Computed values

According to r2SCAN, the (111) surface of VAl10 [Fd-3m] (ending in 3 Al over VAl3 and, on the other side, ending in 3 Al over 3 Al and 6 Al) has an average surface energy of 1.07 J m⁻² and an average isotropic surface stress (positive = tensile) of 2.2 N/m.